{"formula": "Ru", "sg": "P63/mmc", "case": "Ru migration by the vacancy mechanism, path: the easiest that leads in all three directions", "xc": "r2SCAN on a learned potential's paths", "3D migration barrier [eV]": 2.09}
{"formula": "cadmium tin phosphide chalcopyrite", "case": "Cd diffusing interstitially, ion charge: 2, path: the easiest that leads in all three directions", "xc": "r2SCAN+rVV10 on a learned potential's paths", "3D migration barrier [eV]": 0.47}
{"formula": "Heusler InZrCu2", "case": "Cu diffusing interstitially, path: the easiest that leads in all three directions", "xc": "r2SCAN on a learned potential's paths", "3D migration barrier [eV]": 0.14}
{"formula": "rhombohedral YLa3O6", "sg": "R-3, no. 148", "case": "La diffusing interstitially, ion charge: 3, path: the easiest that leads in all three directions", "xc": "r2SCAN on a learned potential's paths", "3D migration barrier [eV]": 1.51}